First-principles data

Formula	Space group	Functional	Result
Zr4Pt2N	Fd-3m	r2SCAN	unit cell volume 1960 Å³; number of formula units Z 16
fcc copper	-	PBE	unit-cell volume (4 atoms) 48.30 Å³; volume per atom 12.08 Å³
Pb<sub>6</sub>Sn<sub>4</sub>S<sub>6</sub>Te<sub>3</sub>Se	Cm	PET-MAD-S 1.6 (machine-learned potential)	volume of the conventional unit cell 1152 Å³; number of formula units Z 2
NaBaAgPbSe<sub>4</sub>	I-4	HSE06	volume of the conventional unit cell (Z = 2) 480.3 Å³